| Compound | Symmetry | Functional | Remark | Result |
|---|---|---|---|---|
| monoclinic Fr$_3$Fe$_2$Br$_8$ | Cm | HSE06 hybrid DFT | - | calculated minimum direct band gap 0.98 eV; calculated band gap with SOC 0.98 eV |
| tetragonal Cs$_2$MoI$_2$Cl$_4$ | I4/mmm | r2SCAN+U+rVV10 | - | Weiss constant θ -18 K |
| tetragonal AgZn$_2$GaS$_4$ | I$\bar{4}$2m | GW (G0W0@HSE06) | - | calculated bandgap energy 3.20 eV |
| hexagonal hydrogen (H) | P6$_3$/mmc | r2SCAN+D3(BJ) | doubtful: two programs disagree under rVV10 | min. optical phonon freq. at Γ (imag. as negative) -131.8 1/cm |
| CaNdNi6 | R3m | r2SCAN meta-GGA | - | volume 14.4 Å^3/atom |
| triclinic C$_2$H$_{18}$MgN$_2$O$_{12}$S$_2$ | P$\bar{1}$ | r2SCAN+rVV10 | - | average electron effective mass 0.87 m₀ |
| monoclinic Pb$_2$CN$_2$Cl$_2$ | C2/m | r2SCAN meta-GGA | - | min. optical phonon freq. at Γ (imag. as negative) 47.36 1/cm |
| orthorhombic potassium ferrate (K$_2$FeO$_4$) | Pnma | r2SCAN+U | - | mean atoms-in-molecules (AIM) charge on K 0.88 e; mean atoms-in-molecules (AIM) charge on Fe 1.85 e; mean atoms-in-molecules (AIM) charge on O -0.90 e |